{"formula": "Cd2Fe3Tl", "sg": "P4/mmm, no. 123", "xc": "r²SCAN", "remark": "another spin order may be lower", "net magnetic moment [μB per formula unit]": 8.49}
{"formula": "marcasite-type iron diselenide", "xc": "BEEF-vdW", "magnetic moment [μB/formula unit]": 0.00}
{"formula": "Fe2Ni5Zn", "sg": "I4/mmm, no. 139", "xc": "DFT-LDA", "magnetic moment [μB/formula unit]": 6.98}
{"formula": "Ag2CsTe4V", "sg": "Pma2, no. 28", "xc": "GGA-PBE", "magnetic moment per formula unit [μB]": 0.00}
{"formula": "Be3CoS4", "sg": "I-42m, no. 121", "xc": "r²SCAN", "total spin moment [μB/formula unit]": 0.00}
{"formula": "Te4Ti3", "sg": "C2/m, no. 12", "xc": "GGA-PBE", "net magnetic moment [μB per formula unit]": 0.00}
{"formula": "Na2SiTe3", "sg": "P-1, no. 2", "xc": "r²SCAN+rVV10", "magnetic moment [μB per formula unit]": 0.00}
{"formula": "Fe3Ge2In", "sg": "P6/mmm, no. 191", "xc": "r²SCAN", "magnetic moment [μB/formula unit]": 0.00}
{"formula": "BC2LaLi2", "sg": "I4/mmm, no. 139", "xc": "r²SCAN", "total magnetic moment [μB per formula unit]": 0.00}
{"formula": "BiNa", "sg": "I41/amd, no. 141", "xc": "r²SCAN", "magnetic moment per formula unit [μB]": 0.00}
{"formula": "AgAuEr", "sg": "I4mm, no. 107", "xc": "WC", "remark": "another spin order may be lower", "net moment m per formula unit [Bohr magnetons]": 2.51}
{"formula": "Os2Sc3Si3", "sg": "Cmcm, no. 63", "xc": "r²SCAN", "total magnetic moment [μB/formula unit]": 0.00}
{"formula": "Ca3GaAs3", "sg": "Pnma", "xc": "r²SCAN+rVV10", "total magnetic moment [μB/formula unit]": 0.00}
{"formula": "InF3 (indium(III) fluoride)", "sg": "R-3c, no. 167", "xc": "r²SCAN+rVV10", "magnetic moment [μB per formula unit]": 0.00}
{"formula": "CaTe4Y3", "sg": "Pm-3m, no. 221", "xc": "r²SCAN+rVV10", "net moment m per formula unit [Bohr magnetons]": 0.00}
{"formula": "H5As3O10 (triarsenic acid)", "sg": "P1, no. 1", "xc": "r²SCAN", "total spin moment per formula unit [μB]": 0.00}
{"formula": "B2 iron rhodium", "xc": "r²SCAN", "total magnetic moment per formula unit [μB]": 4.41}
{"formula": "ZnTa2O6 (zinc tantalate)", "sg": "P-31m, no. 162", "xc": "r²SCAN", "total magnetic moment [μB/formula unit]": 0.00}
{"formula": "BiCl4La3O4", "sg": "P4mm, no. 99", "xc": "r²SCAN+D3", "magnetic moment [μB per formula unit]": 0.00}
{"formula": "B4GdSc", "sg": "P6/mmm, no. 191", "xc": "r²SCAN", "total spin moment [μB/formula unit]": 7.40}
{"formula": "Al2O5Sn", "sg": "Cm, no. 8", "xc": "HSEsol", "total magnetic moment [μB/formula unit]": 0.00}
{"formula": "GePtS", "sg": "P213, no. 198", "xc": "HSE", "magnetic moment [μB/formula unit]": 0.00}
{"formula": "LaYAc2O6", "sg": "P21/c", "xc": "r²SCAN", "net moment m per formula unit [Bohr magnetons]": 0.00}
{"formula": "La3SnO", "sg": "Pm-3m", "xc": "r²SCAN+rVV10", "net moment m per formula unit [Bohr magnetons]": 0.00}
{"formula": "CoMoN2", "sg": "P63mc, no. 186", "xc": "r²SCAN", "remark": "another spin order may be lower", "magnetic moment per formula unit [μB]": 2.72}
{"formula": "Ca2N2Ni", "sg": "I4/mmm, no. 139", "xc": "r²SCAN", "magnetic moment [μB per formula unit]": 0.00}
{"formula": "C3Dy2N6", "sg": "C2/m, no. 12", "xc": "rev-vdW-DF2", "remark": "4f moments left out", "total magnetic moment [μB/formula unit]": 0.00}
{"formula": "Y4Sc", "sg": "I4/mmm", "xc": "r²SCAN", "magnetic moment [μB per formula unit]": 0.6}
{"formula": "LiRbSe2Zn", "sg": "P3m1, no. 156", "xc": "r²SCAN+rVV10", "magnetic moment [μB/formula unit]": 0.00}
{"formula": "Sr3CrMn2O9", "sg": "R3m", "xc": "PBE+U", "remark": "another spin order may be lower", "magnetic moment per formula unit [μB]": 2.00}
{"formula": "CaMg(CO3)2 (calcium magnesium dicarbonate)", "sg": "P21/c, no. 14", "xc": "r²SCAN", "net moment m per formula unit [Bohr magnetons]": 0.00}
{"formula": "BrH2I2Rb", "sg": "Cm, no. 8", "xc": "r²SCAN+rVV10", "magnetic moment per formula unit [μB]": 0.00}